{"formula": "BaLaTi2N5", "sg": "#123", "case": "uniaxial strain ε = +1% along [001]", "xc": "LDA", "density of states within about 0.2 eV of the Fermi level [states/eV per atom]": 0.610}